DFT results

Task: estimate the r²SCAN+rVV10 result for K2SiO3 (potassium metasilicate) (Cmcm).
Answer: lowest optical vibration at Γ 82 cm⁻¹ and highest vibration at Γ, with the longitudinal shift 1098 cm⁻¹

Task: estimate the r²SCAN+rVV10 result for HfNF (Pmmn).
Answer: lowest optical vibration at Γ 76 cm⁻¹, highest vibration at Γ, with the longitudinal shift 781 cm⁻¹ and least principal static permittivity 6.87